DFT results

- Mn₁₃Pd₇Ga (I4mm): r²SCAN unit-cell volume (42 atoms) 618.7 Å³
- CsNdTe4 (P4/nbm): r²SCAN+rVV10 unit-cell volume 457.9 Å³, number of formula units Z 2